Computed values

When Al₃PdCa₃Ge₂ (P6̄2m) is calculated with DFT-r2SCAN, the Fermi-level DOS projected onto Ca 3d orbitals (per eV per Ca atom) is 0.27, the Fermi-level DOS projected onto Pd 4d orbitals (per eV per Pd atom) is 0.077, the Fermi-level DOS projected onto Al 3p orbitals (per eV per Al atom) is 0.33, the Fermi-level DOS projected onto Ge 4s orbitals (per eV per Ge atom) is 0.010 and the Fermi-level DOS projected onto Ge 4p orbitals (per eV per Ge atom) is 0.34.
We ran DFT-r2SCAN on La3Ga3Al8 (Immm) and found that its Fermi-level DOS projected onto La 5d orbitals (per eV per La atom) is 0.33, its Fermi-level DOS projected onto La 4f orbitals (per eV per La atom) is 0.11, its Fermi-level DOS projected onto Ga 4s orbitals (per eV per Ga atom) is 0.088, its Fermi-level DOS projected onto Ga 4p orbitals (per eV per Ga atom) is 0.18 and its Fermi-level DOS projected onto Al 3p orbitals (per eV per Al atom) is 0.17.
When YPd2In2 (P21/m) is calculated with DFT-r2SCAN, the Fermi-level DOS projected onto Y 4d orbitals (per eV per Y atom) is 0.48, the Fermi-level DOS projected onto Pd 4d orbitals (per eV per Pd atom) is 0.16, the Fermi-level DOS projected onto In 5s orbitals (per eV per In atom) is 0.036 and the Fermi-level DOS projected onto In 5p orbitals (per eV per In atom) is 0.38.
We ran DFT-r2SCAN on BiIn₂Ba₈ (C2/m) and found that its Fermi-level DOS projected onto Ba 5d orbitals (per eV per Ba atom) is 0.46, its Fermi-level DOS projected onto In 5s orbitals (per eV per In atom) is 0.023, its Fermi-level DOS projected onto In 5p orbitals (per eV per In atom) is 0.31, its Fermi-level DOS projected onto Bi 6s orbitals (per eV per Bi atom) is 0.016 and its Fermi-level DOS projected onto Bi 6p orbitals (per eV per Bi atom) is 0.13.
When AlZr₄C₂ (Cmcm) is calculated with DFT-r2SCAN, the Fermi-level DOS projected onto Zr 4d orbitals (per eV per Zr atom) is 0.63, the Fermi-level DOS projected onto Al 3p orbitals (per eV per Al atom) is 0.20 and the Fermi-level DOS projected onto C 2p orbitals (per eV per C atom) is 0.11.
When MnCrZr (Pm) is calculated with DFT-r2SCAN, the Fermi-level DOS projected onto Zr 4d orbitals (per eV per Zr atom) is 0.77, the Fermi-level DOS projected onto Cr 3d orbitals (per eV per Cr atom) is 0.53 and the Fermi-level DOS projected onto Mn 3d orbitals (per eV per Mn atom) is 0.38.
We ran DFT-r2SCAN on Pd₇AsP₂ (I4/mmm) and found that its Fermi-level DOS projected onto Pd 4d orbitals (per eV per Pd atom) is 0.39, its Fermi-level DOS projected onto As 4s orbitals (per eV per As atom) is 0.11, its Fermi-level DOS projected onto As 4p orbitals (per eV per As atom) is 0.55 and its Fermi-level DOS projected onto P 3p orbitals (per eV per P atom) is 0.49.
We ran r2SCAN+rVV10 on Ti₁₃Te₂₄ (P1̄) and found that its Fermi-level DOS projected onto Ti 3d orbitals (per eV per Ti atom) is 1.11, its Fermi-level DOS projected onto Te 5s orbitals (per eV per Te atom) is 0.008 and its Fermi-level DOS projected onto Te 5p orbitals (per eV per Te atom) is 0.15.